Computed values

We ran r²SCAN+U on BaNd2Mn2O7 [I4/mmm] and found that its mean atoms-in-molecules (AIM) basin volume for Ba is 20.9 Å³, its mean atoms-in-molecules (AIM) basin volume for Nd is 16.5 Å³, its mean atoms-in-molecules (AIM) basin volume for Mn is 7.5 Å³ and its mean atoms-in-molecules (AIM) basin volume for O is 12.6 Å³.
We ran r²SCAN on rhombohedral LaYS2 [No. 160] and found that its mean atoms-in-molecules (AIM) basin volume for La is 24.8 Å³, its mean atoms-in-molecules (AIM) basin volume for Y is 15.2 Å³ and its mean atoms-in-molecules (AIM) basin volume for S is 27.4 Å³.